DFT results

r2SCAN+rVV10 gives amorphous C46Si46H8 at 2.660 g/cm³ (remark: a learned potential made the glass) a cell pressure of -8.9 GPa.
r2SCAN+rVV10 predicts that amorphous C-B (38 at.% B, balance C, density 3.042 g/cm³) (remark: a learned potential made the glass; the glass is under strong stress) has a cell pressure of 23.9 GPa.